{"formula": "Ti-Zn compound Ti3Zn", "sg": "Pm-3m, cubic", "xc": "derived from the RPA on formation and cohesion (on r²SCAN's orbitals)", "compound E_f per Zn atom (RPA) [eV]": -0.20}